Q: What does MS1 give for Al₄La intermetallic (space group I4/mmm)?
A: The near-Fermi-level density of states (DOS, window half-width ≈ 0.2 eV) is 0.488 states/eV per atom.

Q: What does r2SCAN with HSE06 band edges give for a Dy atom occupying a Cd lattice site (Dy_{Cd}) in magnesium cadmium zinc oxide (Mg₆CdZnO₈) (space group P4/mmm) (remark: further charges may be stable; 4f levels left out)?
A: The transition level ε(+1/0) measured from the VBM is 2.94 eV and the donor ionization energy (+1/0) is 0.02 eV.

Q: What does HSE give for AgCo5Al6 (space group Cmmm) (remark: doubtful)?
A: The cell volume per atom is 12.5 Å³/atom.

Q: What does r²SCAN give for GdScGeH (space group I4/mmm)?
A: The occupation n_5d per Gd atom is 2.1, the occupied Gd 5d band centre relative to E_F is -2.76 eV, the occupation n_4f per Gd atom is 7.1, the occupied Gd 4f band centre relative to E_F is -5.36 eV, the occupation n_3d per Sc atom is 1.8 and the occupied Sc 3d band centre relative to E_F is -1.50 eV.

Task: estimate the r²SCAN result for RbNdP4O12 (space group C2/c) (at 600 K).
Answer: frequency at 50% cumulative lattice thermal conductivity 52 cm⁻¹ and frequency at 90% cumulative lattice thermal conductivity 532 cm⁻¹

Task: estimate the r²SCAN result for fergusonite lutetium niobate.
Answer: r2SCAN band gap without spin-orbit coupling 4.09 eV

Task: estimate the r2SCAN+rVV10 result for Au(001)/HfO₂(210) (polar orthorhombic hafnia type).
Answer: vertical distance across the interface 2.05 angstrom

Task: estimate the r²SCAN result for MgIr₃Ga₂ intermetallic (space group P4/mmm).
Answer: Ir-5d N(E_F) per eV per Ir atom 0.21, Ga-4s N(E_F) per eV per Ga atom 0.008 and Ga-4p N(E_F) per eV per Ga atom 0.075

Q: What does r²SCAN give for Ce₂IrIn₈ intermetallic (space group P4/mmm)?
A: The volume-normalized absorption cross section of a small nanosphere in water (400–700 nm) is 17 μm²/μm³ and the volume-normalized absorption cross section of a small nanosphere in water (700–1350 nm) is 4.5 μm²/μm³.

Q: What does r²SCAN give for substitutional B on the Si site at the ZrSi₂(010)/Si(001) interface (0.42×10¹⁴ per cm²) (remark: the contact is strongly strained; the reference site may not be converged; an idealized interface; this method failed its lab check)?
A: The E(impurity at interface) − E(impurity in bulk Si) is -0.47 eV and the energy to transfer the dopant from the ZrSi₂ interior to the interface is -0.75 eV.

Task: estimate the r²SCAN result for SrAg2GeSe2S2 (space group C2) (remark: without LO-TO splitting).
Answer: ω_max(Γ) 378 cm⁻¹

Task: estimate the r2SCAN+rVV10 result for thallium calcium actinium selenide (TlCa₂AcSe₄) (space group P2/m).
Answer: m_h* at 4° from [101] 0.34 m0, m_h* along b 0.63 m0 and m_h* at 3° from [101̄] 11 m0

Q: What does WC give for Ga4Se3Te3 (space group Cm)?
A: The electron effective mass is 0.15 m0.

Q: What does r²SCAN give for MnPt₂Cu₆ intermetallic (space group C2/m)?
A: The cell volume per atom is 12.7 Å³/atom.

Q: What does r2SCAN with HSE06 band edges give for CuZn2GaS4 (space group I-42m)?
A: The p-type Fermi-level pinning energy relative to the valence band maximum is 0.39 eV and the n-type pinning energy below the conduction band minimum is 0.85 eV.

Task: estimate the r²SCAN result for the (201) surface of LaCoNi4 (space group Cmmm).
Answer: work function 3.60 eV

Task: estimate the r2SCAN0 result for monazite samarium orthophosphate.
Answer: static k value 10.3
Experiment gives it a static permittivity of 11.1 (ceramic, microwave frequency).

Q: What does r²SCAN give for lithium neodymium holmium selenide (Li₃NdHo₂Se₆) (space group C2/m)?
A: The nearest-neighbour Li–Se distance is 2.78 angstrom, the nearest-neighbour Ho–Se distance is 2.85 angstrom and the nearest-neighbour Nd–Se distance is 2.93 angstrom.

Q: What does r²SCAN give for Sc₅As₂Te₂ (space group Cmce)?
A: The C44 is 41.6 GPa, the C55 is 42.9 GPa and the C66 is 29.7 GPa.

Task: estimate the PET-OMat-S (machine-learned potential) result for AlGaGe₄Sb₂ (space group I4̄).
Answer: longitudinal sound speed in the polycrystalline material 4.244 km/s, shear sound speed (polycrystalline) 2.478 km/s and Debye temperature from elastic constants 271.9 K

Q: What does r²SCAN give for calcium manganese copper antimonide (Ca₃Mn₂Cu₂Sb₄) (space group P3̄m1)?
A: The DOS(E_F) is 0.025 per eV per atom.

Task: estimate the HSE result for CaO3 (space group Aea2).
Answer: calculated min. direct gap 4.67 eV

Task: estimate the r²SCAN result for ScAu₂Zn₂Ga₂ intermetallic (space group R3̄m).
Answer: unscreened Drude plasma frequency ħω_p 5.05 eV, smallest principal Drude plasma energy ħω_p 4.91 eV, lowest-energy plasmon 13.80 eV, plasmonic quality factor −ε_1/ε_2 at 633 nm 0.27, opaque-surface solar absorptance α_sol 41 % and T_vis of a 10 nm film 28 %

Task: estimate the r²SCAN result for lanthanum rhodium carbide (La₂Rh₅C₃) (space group P4/mbm).
Answer: E_f -0.45 eV/atom